Calculated properties

crystal & symmetry & method & result \\
\hline
Pt5GaSb & P4/mmm & r2SCAN & K_0 203 GPa \\
C24H24MnN6O4 & P-1 & r2SCAN+rVV10 & C24 -10.5 GPa; C25 4.1 GPa; C26 -11.9 GPa; C34 -8.6 GPa; C35 -2.5 GPa; C36 0.2 GPa \\
Fd-3m PrPt2(111) on R-3c IrF3(01-12) & - & r2SCAN+rVV10 & shortest interatomic distance across the interface 2.37 Å; interfacial dipole shift -3.96 eV \\
YTaB4 & P6/mmm & r2SCAN & K_0 233 GPa \\